DFT results

When Gd3AlO (space group Pm-3m) is calculated with Boltzmann equation in r2SCAN+rVV10 (remark: without scattering by electrons or spins; metallic, and in good metals electrons carry most of the heat; the lattice part leaves out scattering by electrons, so may be too high), the κph anisotropy ratio (max/min, 300 K, r2SCAN-BTE) is 1.00, the smallest principal value of the lattice thermal conductivity tensor at 300 K from the Boltzmann transport equation with r²SCAN is 7.97 W m-1 K-1 and the average lattice thermal conductivity at 300 K (r2SCAN+rVV10) is 7.97 W m-1 K-1.

When AgAlTe2 (space group I-42d) is calculated with Boltzmann equation in r2SCAN+rVV10, the κph anisotropy ratio (max/min, 300 K, r2SCAN-BTE) is 1.08, the smallest principal value of the lattice thermal conductivity tensor at 300 K from the Boltzmann transport equation with r²SCAN is 1.44 W m-1 K-1, the mean relative phonon linewidth at 300 K (dispersion-corrected r2SCAN) is 2.7 % and the average κL at 300 K (BTE, r2SCAN) is 1.51 W m-1 K-1.